DFT results

A neutral As-site vacancy in VAs in Cmcm (As-rich conditions) was studied in r2SCAN meta-GGA, where its unrelaxed formation energy equals 3.58 eV and its change of net moment equals 1.4 μB.
Ba2NiTe4O10Cl2 in P-1 was studied in r2SCAN+U and HSE06, where its highest polar longitudinal frequency equals 774 cm-1.
Within DFT (PBEsol), CoPt3Si8 in Cmmm is found to have a resistivity at 300 K of 12.6 μΩ cm.
Zn2SnSb2 in I4cm was studied in r2SCAN+rVV10, where its field gradient Vzz (Sb) equals 6.49 ×10²¹ V/m², its field gradient's asymmetry (Sb) equals 0.77, its quadrupole coupling size (Sb) equals 85.2 MHz and its highest NQR line (Sb) equals 23.4 MHz.
CsIn7S9 in Pmmn (temperature: 300 K) was studied in r2SCAN+rVV10, where its median free path (heat carriers) equals 8.9 nm, its median speed (heat carriers) equals 1.4 km/s and its median lifetime (heat carriers) equals 7.3 ps.
Zr4C2P in Cmcm was studied in r2SCAN meta-GGA, where its volume equals 15.8 Å³/atom.
Within the Boltzmann equation for a metal (r2SCAN, scaled by Ziman's formula, with PBEsol's spin-orbit correction), Th2C2As in C2/c is found to have a phonon-limited resistivity at 77 K by Ziman's formula in r2SCAN, with any correction for spin-orbit coupling of 10.17 μΩ cm.
Within r2SCAN meta-GGA, the (011) surface of La2ZrS5 in Pnma (ending in La over S) is found to have an outer atoms move out from slab middle (La) of -0.27 Å.
Within r2SCAN+rVV10, C14H14Cl2N2O4Pt in C2/c is found to have an electrons per atom (filled shells, C 2p) of 2.7, a band centre from the valence band top (filled shells, C 2p) of -5.53 eV, an electrons per atom (filled shells, O 2p) of 4.4, a band centre from the valence band top (filled shells, O 2p) of -4.16 eV, an electrons per atom (filled shells, Cl 3p) of 5.5 and a band centre from the valence band top (filled shells, Cl 3p) of -1.66 eV.
SbB3O6 in C2 was studied in DFT (PBEsol), where its theoretical band gap equals 3.86 eV.
Within DFT (PBEsol), BaCo2GeP in I4mm is found to have a lowest optical phonon at the zone centre (negative if imaginary) of 99.85 cm⁻¹, a resistivity from phonons at 300 K (in the basal plane) of 22.08 μΩ cm, a resistivity from phonons at 300 K (along c) of 37.86 μΩ cm, an electron-phonon coupling constant λ of 0.293 and an electrons' mean free path at 300 K of 7.322 nm.
Within r2SCAN meta-GGA, Ba2Ag3Au in Fmmm is found to have a states at the Fermi level of 0.34 per eV per atom.
ScZrGa in P4/nmm was studied in mBEEF, where its density of states within about 0.2 eV of the Fermi level equals 0.755 states/eV per atom.
Within r2SCAN meta-GGA, Cs2PdC2 in P-3m1 is found to have a lattice thermal conductivity along c at 300 K by the Boltzmann equation in r2SCAN of 11.72 W/(m K), a free path beyond which half of the heat is carried at 300 K by the Boltzmann equation in r2SCAN of 14.7 nm, a mean lattice thermal conductivity with one isotope of each element at 300 K by the Boltzmann equation in r2SCAN of 4.75 W/(m K), a share of the heat-carrying phonons' scattering that is by four-phonon collisions at 300 K by the Boltzmann equation in r2SCAN of 18.9 % and a lattice thermal conductivity in its best direction at 300 K by the Boltzmann equation in r2SCAN of 11.72 W/(m K).
A random alloy of Hf2Si0.25Ga0.75 in I4/mcm was studied in r2SCAN meta-GGA, where its mean nearest neighbour distances (Hf–Si) equals 2.82 Å, its mean nearest neighbour distances (Hf–Ga) equals 2.84 Å, its mean nearest neighbour distances (Si–Si) equals 2.60 Å, its mean nearest neighbour distances (Si–Ga) equals 2.62 Å and its mean nearest neighbour distances (Ga–Ga) equals 2.63 Å.
Within r2SCAN meta-GGA, Sc17SnB36 in R-3m is found to have a formation energy of -0.82 eV/atom.